Ir2Rh3Sr2B4 (space group Cmmm, #65)
functional: r2SCAN meta-GGA
magnetic moment per formula unit: 0.00 μB

Rb3Ga6Ge7As4 (space group F-43m)
functional: r2SCAN+rVV10
magnetic moment per formula unit: 0.00 μB

Fe3Ni12Rh (space group P4/mmm)
functional: r2SCAN meta-GGA
magnetic moment per formula unit: 19.34 μB

double perovskite FeNaCs2Cl6
functional: PBE+U
remark: in its own antiferromagnetic order
magnetic moment per formula unit: 0.00 μB

WNiSr2O6 (space group P4/mcc, #124)
functional: SCAN
remark: not the ground state
magnetic moment per formula unit: 2.00 μB

Pb2GeSiO6 (space group Pmn21)
functional: r2SCAN meta-GGA
magnetic moment per formula unit: 0.00 μB

FeTi8Si2 (space group Immm, #71)
functional: r2SCAN meta-GGA
magnetic moment per formula unit: 0.00 μB

V4SnCGe4 (space group I-4m2, #119)
functional: GGA-PBEsol
remark: another spin order may be lower
magnetic moment per formula unit: 2.56 μB

Mn2MgSe2S (space group P3m1, #156)
functional: r2SCAN meta-GGA
magnetic moment per formula unit: 0.00 μB

KGeBrF2 (space group Pnma, #62)
functional: r2SCAN+rVV10
magnetic moment per formula unit: 0.00 μB

Sr2Sc2B4O11 (space group P-1, #2)
functional: r2SCAN meta-GGA
magnetic moment per formula unit: 0.00 μB

CuAl2O4 (space group Fd-3m)
functional: optB88-vdW
magnetic moment per formula unit: 1.00 μB